* rock-salt cadmium(II) sulfide: CHGNet 0.3.0 (machine-learned potential) unit-cell volume 166.7 Å³, number of formula units Z 4, volume per atom 20.84 Å³
* Ti4Ni9Ga3 in Pm-3m, No. 221: DFT-PBE unit cell volume (Z = 1) 201.6 Å³